At the r2SCAN level, W3B (Cmcm) shows a formation energy relative to the convex hull of 77 meV atom⁻¹, an E_coh of 7.65 eV atom⁻¹, a D(EF) of 0.49 per eV per atom, an unrenormalised electronic heat capacity coefficient of 4.64 mJ/(mol K²), a density of 17.59 g/cm³ and a formation enthalpy with spin-orbit coupling of -0.117 eV atom⁻¹.
At the PBEsol+DMFT level, Li2Ni3As (R-3m) shows a linear specific heat coefficient γ of 10.596 mJ/(mol K²).
According to r2SCAN, SrRhPtGa2 (P4/nmm) has a formation energy relative to the convex hull of 0.0 meV atom⁻¹, an E_coh of 4.59 eV atom⁻¹, a D(EF) of 0.39 per eV per atom, an unrenormalised electronic heat capacity coefficient of 4.65 mJ/(mol K²), a density of 9.01 g/cm³ and a formation enthalpy with spin-orbit coupling of -0.858 eV atom⁻¹.
At the r2SCAN level, YPt2Ga3 (C2/m) shows a formation energy relative to the convex hull of 38 meV atom⁻¹, an E_coh of 4.91 eV atom⁻¹, a D(EF) of 0.41 per eV per atom, an unrenormalised electronic heat capacity coefficient of 5.76 mJ/(mol K²), a density of 10.65 g/cm³ and a formation enthalpy with spin-orbit coupling of -0.893 eV atom⁻¹.
According to r2SCAN, YSc4Ir5 (P4/mmm) has a formation energy relative to the convex hull of 17 meV atom⁻¹, an E_coh of 6.64 eV atom⁻¹, a D(EF) of 0.31 per eV per atom, an unrenormalised electronic heat capacity coefficient of 7.2 mJ/(mol K²), a density of 11.86 g/cm³ and a formation enthalpy with spin-orbit coupling of -1.033 eV atom⁻¹.
At the r2SCAN level, Ra2LuPoO6 (Fm-3m) shows a formation energy relative to the convex hull of 0.0 meV atom⁻¹, an E_coh of 5.20 eV atom⁻¹, a D(EF) of 0.28 per eV per atom, an unrenormalised electronic heat capacity coefficient of 6.7 mJ/(mol K²), a density of 9.42 g/cm³ and a formation enthalpy with spin-orbit coupling of -2.475 eV atom⁻¹.
At the r²SCAN, quasi-harmonic to first order, at constant pressure, with the electrons' part, if any level, Hf2Cr2C3 (C2/m) shows a r2SCAN-calculated heat capacity Cp at 300 K of 133.0 J/(mol K).
At the r²SCAN+rVV10 level, amorphous hafnium tantalum aluminum scandium oxide (Ta/(Hf+Ta+Al+Sc) = 0.29, Al/(Hf+Ta+Al+Sc) = 0.22, Sc/(Hf+Ta+Al+Sc) = 0.05) (remark: a learned potential made the glass) shows a vibrational entropy S_vib at 300 K of 2.26 k_B per atom and a phonon zero-point energy of 73.5 meV atom⁻¹.
According to PBEsol+DMFT, ScRh4In3 (R-3m) (+6.75% [1-100]/[0001] shear strain) has a linear specific heat coefficient γ of 11.736 mJ/(mol K²).
According to r²SCAN+U, quadruple perovskite GdCu3Mn4O12 has a formation energy relative to the convex hull of 0.0 meV atom⁻¹, a D(EF) of 0.14 per eV per atom, an unrenormalised electronic heat capacity coefficient of 6.8 mJ/(mol K²) and a density of 6.56 g/cm³.
According to r²SCAN+U, quasi-harmonic to first order, at constant pressure, with the electrons' part, if any, Mg2FeF6 (P42/mnm) has a r2SCAN+U isobaric heat capacity at 300 K of 188.1 J/(mol K).
At the PBEsol+DMFT level, L12 PtNi3 (Pm-3m) (under biaxial strain of +1% in the (111) plane) shows a linear specific heat coefficient γ of 39.836 mJ/(mol K²).
According to PBEsol+DMFT, CaNi4S6O2 (R-3m) has a linear specific heat coefficient γ of 47.10 mJ/(mol K²).
At the PBEsol+DMFT level, Ti2SiPTe2 (P-4m2) (using the Hf2SiPTe2 cell parameters) shows a linear specific heat coefficient γ of 5.784 mJ/(mol K²).
At the r2SCAN level, Pt4Ga3Al (R3) shows a formation energy relative to the convex hull of 27 meV atom⁻¹, an E_coh of 5.14 eV atom⁻¹, a D(EF) of 0.20 per eV per atom, an unrenormalised electronic heat capacity coefficient of 3.76 mJ/(mol K²), a density of 14.28 g/cm³ and a formation enthalpy with spin-orbit coupling of -0.747 eV atom⁻¹.
At the r2SCAN level, CrMnCoGa (Imm2) shows a formation energy relative to the convex hull of 64 meV atom⁻¹, an E_coh of 3.70 eV atom⁻¹, a D(EF) of 0.48 per eV per atom, an unrenormalised electronic heat capacity coefficient of 4.52 mJ/(mol K²) and a density of 7.60 g/cm³.
According to r2SCAN, La3Ir3Ga (Cmcm) has a formation energy relative to the convex hull of 40 meV atom⁻¹, an E_coh of 5.94 eV atom⁻¹, a D(EF) of 0.45 per eV per atom, an unrenormalised electronic heat capacity coefficient of 7.42 mJ/(mol K²), a density of 11.05 g/cm³ and a formation enthalpy with spin-orbit coupling of -0.779 eV atom⁻¹.
At the a learned potential, harmonic, at constant volume, without any electrons' part, on a structure that the potential relaxed and DFT didn't level, La2NiTiO6 (P-1) shows a MLIP harmonic CV(298 K) of 198 J/(mol K).
At the r²SCAN+rVV10 level, CuPtS4 (C2/c) shows a formation energy relative to the convex hull of 146 meV atom⁻¹, an E_coh of 3.94 eV atom⁻¹, a D(EF) of 0.20 per eV per atom, an unrenormalised electronic heat capacity coefficient of 2.82 mJ/(mol K²), a density of 4.93 g/cm³ and a formation enthalpy with spin-orbit coupling of -0.174 eV atom⁻¹.
At the r²SCAN+rVV10 level, Tl5Pb3Cl12 (P-62m) shows a formation energy relative to the convex hull of 69 meV atom⁻¹, an E_coh of 3.09 eV atom⁻¹, a D(EF) of 0.50 per eV per atom, an unrenormalised electronic heat capacity coefficient of 23.4 mJ/(mol K²), a density of 5.77 g/cm³ and a formation enthalpy with spin-orbit coupling of -1.158 eV atom⁻¹.
At the PBEsol+DMFT level, TiCoIrAl (Pmmm) shows a linear specific heat coefficient γ of 13.760 mJ/(mol K²).
At the r2SCAN level, HoCo3B2 (P6/mmm) shows a heat capacity at 50 K and constant volume of 19.2 J/(mol K), a heat capacity at 100 K and constant volume of 55.8 J/(mol K), a heat capacity at 200 K and constant volume of 100.2 J/(mol K), a heat capacity at 298 K and constant volume of 121.2 J/(mol K), a heat capacity at 600 K and constant volume of 141.0 J/(mol K) and a heat capacity at 1000 K and constant volume of 146.4 J/(mol K).
At the r²SCAN+U level, BaTm2NiO5 (Immm) shows a heat capacity at 50 K and constant volume of 41.4 J/(mol K), a heat capacity at 100 K and constant volume of 96.3 J/(mol K), a heat capacity at 200 K and constant volume of 158.4 J/(mol K), a heat capacity at 298 K and constant volume of 187.2 J/(mol K), a heat capacity at 600 K and constant volume of 213.3 J/(mol K) and a heat capacity at 1000 K and constant volume of 220.5 J/(mol K).
According to r²SCAN+rVV10, Zr2Te3 (R-3c) has a formation energy relative to the convex hull of 72 meV atom⁻¹, an E_coh of 4.90 eV atom⁻¹, a D(EF) of 0.56 per eV per atom, an unrenormalised electronic heat capacity coefficient of 6.65 mJ/(mol K²), a density of 6.38 g/cm³ and a formation enthalpy with spin-orbit coupling of -0.999 eV atom⁻¹.